| Compound | Symmetry | Method | Volume of the conventional unit cell (hexagonal axes) [Å³] | Number of atoms in the cell | Volume per atom [Å³] |
|---|---|---|---|---|---|
| rhombohedral K₂BaSnI₆ | #146 | rev-vdW-DF2 | 1467 | 30 | 48.90 |